With r2SCAN, we obtain for GeLa5Se4 [#87] a net moment of 0.00 μB/formula unit.